ordered Mg0.25Cd0.75Te in Amm2, No. 38 by r2SCAN+rVV10 -> flatness of the equilibrium shape 1
tin tungstate (SnWO4) in P21/c, No. 14 by DFT (r2SCAN) -> flatness of the equilibrium shape 1.43, share of the equilibrium shape on its main form of face 39 %, mean surface energy of the equilibrium shape 0.22 J/m²